Calculated properties

When orthorhombic La$_3$Pd$_4$Sn$_4$ (Immm) is calculated with r2SCAN (remark: elastically unstable), the elastic modulus c$_{44}$ is -1.8 GPa, the elastic modulus c$_{55}$ is 27.2 GPa and the elastic modulus c$_{66}$ is 25.5 GPa. When monoclinic BaFe$_2$F$_8$ (C2) is calculated with r2SCAN+U, the elastic modulus c$_{11}$ is 104 GPa, the elastic modulus c$_{12}$ is 45.6 GPa, the elastic modulus c$_{13}$ is 40.8 GPa, the elastic modulus c$_{22}$ is 99.8 GPa, the elastic modulus c$_{23}$ is 45.3 GPa and the elastic modulus c$_{33}$ is 114 GPa. We ran r2SCAN on orthorhombic Sr$_2$BN$_2$F (Pnma) and found that its elastic modulus c$_{44}$ is 6.8 GPa, its elastic modulus c$_{55}$ is 39.1 GPa and its elastic modulus c$_{66}$ is 30.3 GPa. When orthorhombic Fe$_4$ZnAl$_5$ (Pmmm) is calculated with r2SCAN, the elastic modulus c$_{11}$ is 246 GPa, the elastic modulus c$_{12}$ is 94.3 GPa, the elastic modulus c$_{13}$ is 59.9 GPa, the elastic modulus c$_{22}$ is 149 GPa, the elastic modulus c$_{23}$ is 106 GPa and the elastic modulus c$_{33}$ is 238 GPa. When monoclinic SrYAuSe$_3$ (P2$_1$/m) is calculated with r2SCAN+rVV10, the elastic modulus c$_{46}$ is 1.7 GPa. When trigonal Ba$_2$Co$_2$F$_{11}$ (P3$_2$) is calculated with r2SCAN+U, the elastic modulus c$_{15}$ is 1.1 GPa. When tetragonal Y$_2$Pt$_4$SnSi$_3$ (P$\bar{4}$m2) is calculated with r2SCAN, the elastic modulus c$_{11}$ is 197 GPa, the elastic modulus c$_{12}$ is 92.4 GPa, the elastic modulus c$_{13}$ is 149 GPa, the elastic modulus c$_{33}$ is 200 GPa, the elastic modulus c$_{44}$ is 53.5 GPa and the elastic modulus c$_{66}$ is 18.5 GPa. We ran r2SCAN on monoclinic NdS$_2$ (P2$_1$/c) and found that its elastic modulus c$_{46}$ is 2.6 GPa. When trigonal TiMnAs$_2$ (P$\bar{3}$m1) is calculated with r2SCAN, the elastic modulus c$_{11}$ is 152 GPa, the elastic modulus c$_{12}$ is 53.2 GPa, the elastic modulus c$_{13}$ is 58.0 GPa, the elastic modulus c$_{33}$ is 169 GPa, the elastic modulus c$_{44}$ is 87.9 GPa and the elastic modulus c$_{14}$ is -1.1 GPa. When cubic PdAu (Pm$\bar{3}$m) is calculated with r2SCAN, the elastic modulus c$_{11}$ is 173 GPa, the elastic modulus c$_{12}$ is 162 GPa and the elastic modulus c$_{44}$ is 85.9 GPa. When orthorhombic Ta$_6$Mo$_5$Ir (Immm) is calculated with r2SCAN, the elastic modulus c$_{11}$ is 390 GPa, the elastic modulus c$_{12}$ is 157 GPa, the elastic modulus c$_{13}$ is 206 GPa, the elastic modulus c$_{22}$ is 443 GPa, the elastic modulus c$_{23}$ is 153 GPa and the elastic modulus c$_{33}$ is 397 GPa. When triclinic C$_6$H$_6$LaNO$_8$S (P$\bar{1}$) is calculated with r2SCAN+rVV10, the elastic modulus c$_{11}$ is 79.9 GPa, the elastic modulus c$_{12}$ is 17.0 GPa, the elastic modulus c$_{13}$ is 18.4 GPa, the elastic modulus c$_{22}$ is 83.3 GPa, the elastic modulus c$_{23}$ is 21.0 GPa and the elastic modulus c$_{33}$ is 104 GPa.